First-principles data

Calculations on the (100) face of NdCoSi (I4$_{1}$md) with r2SCAN meta-GGA yield a surface formation energy of 1.4 J m⁻².
Calculations on the (11-1) face of B$_{4}$C (tetraboron carbide) (Cm) with r2SCAN meta-GGA (remark: may be polar) yield a surface formation energy of 3.5 J m⁻².
Calculations on the (111) face of Mo$_{2}$Si (I4/mcm) with r2SCAN meta-GGA yield a surface formation energy of 2.6 J m⁻².
Calculations on the (301) face of FeCo$_{8}$ (I4/mmm) with r2SCAN meta-GGA yield a surface formation energy of 2.4 J m⁻².
Calculations on the (001) surface of Ca2NiPtO6 (C2/m) (ending in half a plane of Ni over O) with r2SCAN meta-GGA yield a surface formation energy of 1.4 J m⁻².
Calculations on the (001) face of LaYGe$_{3}$ (Cmcm) (t$_{film}$ = 8.0 Å) with DFT-LDA (remark: doubtful: it includes the strain energy of another functional's geometry) yield a surface formation energy of 1.2 J m⁻².
Calculations on the (10-12) face of SrGa$_{12}$O$_{19}$ (strontium hexagallate) (P6$_{3}$mc) with r2SCAN meta-GGA (remark: may be polar) yield a surface formation energy of 1.9 J m⁻².
With r²SCAN+rVV10, we obtain for the (11-22) surface of MgAl2CS2 (P-3m1) a surface formation energy of 0.2 J m⁻².
With r²SCAN+rVV10, we obtain for the (102) surface of As2S5 (P21/c) a surface formation energy of 0.1 J m⁻².
Calculations on the (11-3) surface of Ca5Si2N6 (C2/m) with r2SCAN meta-GGA yield a surface formation energy of 1.2 J m⁻².
With r²SCAN+rVV10, we obtain for the (010) surface of InGeP (Pmn21) a surface formation energy of 0.9 J m⁻².
With MEAM (force field), we obtain for the (001) face of Mn$_{3}$Fe$_{4}$ (I4/mmm) (t$_{film}$ = 9.8 Å) a surface formation energy of 1.9 J m⁻².